{"formula": "Pd5Si2", "sg": "#15", "xc": "DFT-r2SCAN", "Tc with μ* = 0.10 [K]": 0.30, "Tc with μ* = 0.16 [K]": 0.00}